Computed values

Mn2Cu4InSn (R-3m, rhombohedral) by r2SCAN -> maximum magnetic moment on an individual atom 3.96 Bohr magnetons, μ_0M_s 0.80 T, spin polarization ratio at the Fermi energy (absolute value) 8 %, magnetic energy difference ΔE = E_other − EFM (lowest-energy other order) 54 meV per magnetic atom
VCoB (Pnma) by r2SCAN -> maximum magnetic moment on an individual atom 0.30 Bohr magnetons, μ_0M_s 0.19 T, spin polarization ratio at the Fermi energy (absolute value) 1 %, magnetic energy difference ΔE = E_other − EFM (lowest-energy other order) 2 meV per magnetic atom
Mn2PdF6 (P-31m, trigonal) by r2SCAN -> maximum magnetic moment on an individual atom 4.15 Bohr magnetons, μ_0M_s 0.79 T, magnetic energy difference ΔE = E_other − EFM (lowest-energy other order) -138 meV per magnetic atom
RuV2O6 (P2_1, monoclinic) by r2SCAN -> maximum magnetic moment on an individual atom 0.65 Bohr magnetons, μ_0M_s 0.00 T, spin polarization ratio at the Fermi energy (absolute value) 100 %, magnetic energy difference ΔE = E_other − EFM (lowest-energy other order) -231 meV per magnetic atom